Calculated properties

Crystal & Symmetry & Method & States at the Fermi level [per eV per atom] \\
\hline
Zr2AuAl & Pmmm & r2SCAN meta-GGA & 0.70 \\
Pt5Ge & C2/m & r2SCAN meta-GGA & 0.67 \\
orthorhombic Co$_{2}$PtTi$_{6}$ & No. 71 & r2SCAN meta-GGA & 0.88 \\
monoclinic BCrMn & No. 15 & r2SCAN meta-GGA & 0.39 \\
UFeAs2 & #129 & r2SCAN meta-GGA & 0.23 \\
tetragonal BaMg$_{2}$Si$_{2}$ & No. 129 & r2SCAN meta-GGA & 0.17 \\
orthorhombic BaMg$_{6}$Sn$_{6}$ & No. 71 & r2SCAN meta-GGA & 0.45 \\
orthorhombic B$_{2}$CoTi$_{2}$ & No. 65 & r2SCAN meta-GGA & 0.42 \\
hexagonal Ge$_{2}$RhSn$_{3}$Y$_{3}$ & No. 189 & r2SCAN meta-GGA & 0.66 \\
rhombohedral Ba$_{2}$Ga$_{6}$NiRh & No. 166 & r2SCAN meta-GGA & 0.37 \\
MnPd3In2 & Cmmm & r2SCAN meta-GGA & 0.31 \\
monoclinic AgLa$_{2}$Pt & No. 11 & r2SCAN meta-GGA & 0.88 \\
rhombohedral IrPtTe$_{3}$ & No. 166 & r²SCAN+rVV10 & 0.53 \\
rhombohedral AlCaCuPd & No. 160 & r2SCAN meta-GGA & 0.48 \\
hexagonal Ca$_{7}$Mg$_{6}$Si$_{14}$ & No. 191 & r2SCAN meta-GGA & 0.14 \\
orthorhombic Ni$_{2}$TaTe$_{2}$ & No. 62 & r²SCAN+rVV10 & 0.46 \\
Au2AgIn & Pmmn & r2SCAN meta-GGA & 0.28 \\
tetragonal Cu$_{4}$LaY$_{3}$ & No. 123 & r2SCAN meta-GGA & 0.59 \\
CaPuTe2 & P-3m1 & r²SCAN+rVV10 & 0.32 \\
tetragonal CuGe$_{3}$Ti$_{4}$ & No. 140 & r2SCAN meta-GGA & 0.71 \\
orthorhombic Ge$_{6}$NbTi$_{2}$ & No. 21 & r2SCAN meta-GGA & 0.32 \\
orthorhombic PdSbYb & No. 62 & r2SCAN meta-GGA & 0.91 \\
Ni5Al2Si & Pbam & r2SCAN meta-GGA & 0.60 \\
Ca2CeN2 & R-3m & r²SCAN+rVV10 & 0.58 \\
hexagonal B$_{2}$Ir$_{3}$Th & No. 191 & r2SCAN meta-GGA & 0.31 \\
YPtAg & P-1 & r2SCAN meta-GGA & 0.42 \\
tetragonal Al$_{4}$Ca$_{2}$Pt$_{3}$Rh & No. 115 & r2SCAN meta-GGA & 0.36 \\
orthorhombic Co$_{14}$FeGa & No. 65 & r2SCAN meta-GGA & 0.77 \\
MgFe4Sn6 & I-42m & r2SCAN meta-GGA & 0.42 \\
orthorhombic Co$_{2}$Ge$_{4}$Sc & No. 62 & r2SCAN meta-GGA & 0.27 \\
PrPdZn & P-62m & r2SCAN meta-GGA & 0.63 \\
Ti2NbGa2 & P4/mbm & r2SCAN meta-GGA & 0.92 \\